Computed values

O₁₂Se₃WY₂ (P1̄, triclinic) by r²SCAN shifted to the HSE06 gap → long-wavelength refractive index 2.01, electronic part of the relative permittivity (ε_el) 4.04, index of refraction n for 589 nm light 2.05, static electronic birefringence 0.129, double refraction for 589 nm light 0.147, Abbe's number 33
K₂O₂STi (C2/c, monoclinic) by r²SCAN shifted to the HSE06 gap → long-wavelength refractive index 1.94, electronic part of the relative permittivity (ε_el) 3.78, index of refraction n for 589 nm light 2.01, static electronic birefringence 0.184, double refraction for 589 nm light 0.232, Abbe's number 20
Br₆GeSn₂ (P3̄m1, trigonal) by r²SCAN+rVV10 shifted to the HSE06 gap → long-wavelength refractive index 2.34, electronic part of the relative permittivity (ε_el) 5.50, index of refraction n for 589 nm light 2.50, static electronic birefringence 0.071, double refraction for 589 nm light 0.077, photon energy hν at the 1 per micron onset of direct absorption 3.01 eV
Ag₅BiSe₄ (Immm, orthorhombic) by r²SCAN shifted to the HSE06 gap + SOC → long-wavelength refractive index 3.90, electronic part of the relative permittivity (ε_el) 15.2, index of refraction n for 589 nm light 3.75, static electronic birefringence 0.721, double refraction for 589 nm light 0.523, photon energy hν at the 1 per micron onset of direct absorption 0.74 eV
Li₃Sc₃Se₈Ti (R3̄m, rhombohedral) by r²SCAN shifted to the HSE06 gap → long-wavelength refractive index 2.85, electronic part of the relative permittivity (ε_el) 8.12, index of refraction n for 589 nm light 3.17, static electronic birefringence 0.365, double refraction for 589 nm light 0.412, photon energy hν at the 1 per micron onset of direct absorption 1.41 eV
CaMnSe₃Sr (Cmcm, orthorhombic) by r²SCAN+rVV10 shifted to the HSE06 gap → long-wavelength refractive index 2.31, electronic part of the relative permittivity (ε_el) 5.35, index of refraction n for 589 nm light 2.45, static electronic birefringence 0.039, double refraction for 589 nm light 0.056, Abbe's number 12
AgHgPuO5 (C2/c) by r²SCAN shifted to the HSE06 gap → long-wavelength refractive index 2.44, electronic part of the relative permittivity (ε_el) 5.95, index of refraction n for 589 nm light 3.01, static electronic birefringence 0.130, double refraction for 589 nm light 0.829, photon energy hν at the 1 per micron onset of direct absorption 1.91 eV
AgScCr₂O₈·2H₂O (P1̄, triclinic) by r²SCAN shifted to the HSE06 gap → long-wavelength refractive index 2.10, electronic part of the relative permittivity (ε_el) 4.41, index of refraction n for 589 nm light 2.22, static electronic birefringence 0.072, double refraction for 589 nm light 0.126, Abbe's number 9.5
MgZn4Co6O16 (Cm) by r²SCAN+U shifted to the HSE06 gap → long-wavelength refractive index 2.86, electronic part of the relative permittivity (ε_el) 8.17, index of refraction n for 589 nm light 2.94, static electronic birefringence 0.277, double refraction for 589 nm light 0.252, photon energy hν at the 1 per micron onset of direct absorption 0.90 eV
GaMgS₄Sc (Imma, orthorhombic) by r²SCAN shifted to the HSE06 gap → long-wavelength refractive index 2.47, electronic part of the relative permittivity (ε_el) 6.09, index of refraction n for 589 nm light 2.61, static electronic birefringence 0.018, double refraction for 589 nm light 0.082, photon energy hν at the 1 per micron onset of direct absorption 1.59 eV
Rb₂Ni(H₂P₂O₇)₂·2H₂O (P1̄, triclinic) by r²SCAN+U shifted to the HSE06 gap → long-wavelength refractive index 1.53, electronic part of the relative permittivity (ε_el) 2.35, index of refraction n for 589 nm light 1.54, static electronic birefringence 0.043, double refraction for 589 nm light 0.044, Abbe's number 82
NaGdOSe (I-4m2) by r²SCAN shifted to the HSE06 gap → long-wavelength refractive index 2.14, electronic part of the relative permittivity (ε_el) 4.57, index of refraction n for 589 nm light 2.24, static electronic birefringence 0.015, double refraction for 589 nm light 0.038, Abbe's number 13
I₃O₂Rb₇ (Cmmm, orthorhombic) by r²SCAN+rVV10 shifted to the HSE06 gap → long-wavelength refractive index 1.75, electronic part of the relative permittivity (ε_el) 3.06, index of refraction n for 589 nm light 1.83, static electronic birefringence 0.044, double refraction for 589 nm light 0.067, photon energy hν at the 1 per micron onset of direct absorption 2.26 eV
Li6RuH8 (Fm-3m) by r²SCAN shifted to the HSE06 gap → long-wavelength refractive index 1.95, electronic part of the relative permittivity (ε_el) 3.82, index of refraction n for 589 nm light 2.02, photon energy hν at the 1 per micron onset of direct absorption 3.22 eV, theoretical absorption onset relative to the band gap 0.60 eV, photon energy hν at the 10 per micron onset of direct absorption 4.67 eV
B2 MgO by r²SCAN shifted to the HSE06 gap → long-wavelength refractive index 1.80, electronic part of the relative permittivity (ε_el) 3.24, index of refraction n for 589 nm light 1.82, Abbe's number 49, photon energy hν at the 1 per micron onset of direct absorption 5.29 eV, theoretical absorption onset relative to the band gap 1.10 eV [experiment: MgO (Fm-3m): refractive index 1.736 (mean index), electronic permittivity 3 (from n squared)]
BaF₇Mo (P2₁/c, monoclinic) by r²SCAN+U shifted to the HSE06 gap → long-wavelength refractive index 1.65, electronic part of the relative permittivity (ε_el) 2.71, index of refraction n for 589 nm light 1.68, static electronic birefringence 0.028, double refraction for 589 nm light 0.032, photon energy hν at the 1 per micron onset of direct absorption 2.96 eV
NaZn(BH4)3 (P21/c) by r²SCAN shifted to the HSE06 gap → long-wavelength refractive index 1.58, electronic part of the relative permittivity (ε_el) 2.50, index of refraction n for 589 nm light 1.60, static electronic birefringence 0.047, double refraction for 589 nm light 0.050, Abbe's number 46
CaP (P6̄m2, hexagonal) by r²SCAN shifted to the HSE06 gap → long-wavelength refractive index 2.79, electronic part of the relative permittivity (ε_el) 7.80, index of refraction n for 589 nm light 3.49, static electronic birefringence 0.801, double refraction for 589 nm light 1.757, photon energy hν at the 1 per micron onset of direct absorption 2.10 eV
Ca2Sb2O5 (Pnma) by r²SCAN shifted to the HSE06 gap → long-wavelength refractive index 2.09, electronic part of the relative permittivity (ε_el) 4.36, index of refraction n for 589 nm light 2.22, static electronic birefringence 0.189, double refraction for 589 nm light 0.336, Abbe's number 8.9
TiHSeCl (R3m) by r²SCAN+rVV10 shifted to the HSE06 gap → long-wavelength refractive index 2.97, electronic part of the relative permittivity (ε_el) 8.83, index of refraction n for 589 nm light 3.54, static electronic birefringence 0.475, double refraction for 589 nm light 0.905, photon energy hν at the 1 per micron onset of direct absorption 2.27 eV
BrLuS (Pmmn, orthorhombic) by r²SCAN+rVV10 shifted to the HSE06 gap → long-wavelength refractive index 2.14, electronic part of the relative permittivity (ε_el) 4.58, index of refraction n for 589 nm light 2.22, static electronic birefringence 0.113, double refraction for 589 nm light 0.146, Abbe's number 20
BaHg₂K₂Se₄ (C2/m, monoclinic) by r²SCAN+rVV10 shifted to the HSE06 gap → long-wavelength refractive index 2.47, electronic part of the relative permittivity (ε_el) 6.08, index of refraction n for 589 nm light 2.85, static electronic birefringence 0.253, double refraction for 589 nm light 0.487, photon energy hν at the 1 per micron onset of direct absorption 1.66 eV
Np₃Rb₃S₈Tl (R3̄m, rhombohedral) by r²SCAN+rVV10 shifted to the HSE06 gap → long-wavelength refractive index 2.68, electronic part of the relative permittivity (ε_el) 7.17, index of refraction n for 589 nm light 2.55, static electronic birefringence 0.638, double refraction for 589 nm light 0.233, photon energy hν at the 1 per micron onset of direct absorption 0.88 eV
PdRuSn₂Ta₂ (I4̄2d, tetragonal) by r²SCAN shifted to the HSE06 gap → long-wavelength refractive index 4.27, electronic part of the relative permittivity (ε_el) 18.2, index of refraction n for 589 nm light 6.42, static electronic birefringence 0.011, double refraction for 589 nm light 0.213, photon energy hν at the 1 per micron onset of direct absorption 1.79 eV
Br₆Cl₂CoGa₂ (C2/m, monoclinic) by r²SCAN+U+rVV10 shifted to the HSE06 gap → long-wavelength refractive index 1.86, electronic part of the relative permittivity (ε_el) 3.45, index of refraction n for 589 nm light 1.90, static electronic birefringence 0.062, double refraction for 589 nm light 0.067, Abbe's number 28
Br₆CsCuRh (C2, monoclinic) by r²SCAN+rVV10 shifted to the HSE06 gap → long-wavelength refractive index 2.05, electronic part of the relative permittivity (ε_el) 4.19, index of refraction n for 589 nm light 2.20, static electronic birefringence 0.153, double refraction for 589 nm light 0.351, photon energy hν at the 1 per micron onset of direct absorption 1.88 eV
Br₆CsMnTm (P312, trigonal) by r²SCAN+U+rVV10 shifted to the HSE06 gap → long-wavelength refractive index 1.74, electronic part of the relative permittivity (ε_el) 3.03, index of refraction n for 589 nm light 1.77, static electronic birefringence 0.009, double refraction for 589 nm light 0.011, Abbe's number 31
Al₂Cu₂SSe₃ (C2, monoclinic) by r²SCAN shifted to the HSE06 gap → long-wavelength refractive index 2.49, electronic part of the relative permittivity (ε_el) 6.19, index of refraction n for 589 nm light 2.65, static electronic birefringence 0.033, double refraction for 589 nm light 0.039, photon energy hν at the 1 per micron onset of direct absorption 2.64 eV
Ca₃Li₂O₆Pu (C2/m, monoclinic) by r²SCAN shifted to the HSE06 gap → long-wavelength refractive index 1.84, electronic part of the relative permittivity (ε_el) 3.40, index of refraction n for 589 nm light 1.87, static electronic birefringence 0.061, double refraction for 589 nm light 0.068, Abbe's number 43
C5H4ClN3O2 (Pnma) by r²SCAN+rVV10 shifted to the HSE06 gap → long-wavelength refractive index 1.90, electronic part of the relative permittivity (ε_el) 3.61, index of refraction n for 589 nm light 1.99, static electronic birefringence 0.591, double refraction for 589 nm light 0.684, Abbe's number 12
Be₂GeP₄Si (I4̄, tetragonal) by r²SCAN shifted to the HSE06 gap → long-wavelength refractive index 2.98, electronic part of the relative permittivity (ε_el) 8.88, index of refraction n for 589 nm light 3.24, static electronic birefringence 0.012, double refraction for 589 nm light 0.014, photon energy hν at the 1 per micron onset of direct absorption 2.58 eV
C₇H₁₀Al₃FNO₁₂P₃ (P1̄, triclinic) by r²SCAN+rVV10 shifted to the HSE06 gap → long-wavelength refractive index 1.58, electronic part of the relative permittivity (ε_el) 2.50, index of refraction n for 589 nm light 1.60, static electronic birefringence 0.117, double refraction for 589 nm light 0.128, Abbe's number 50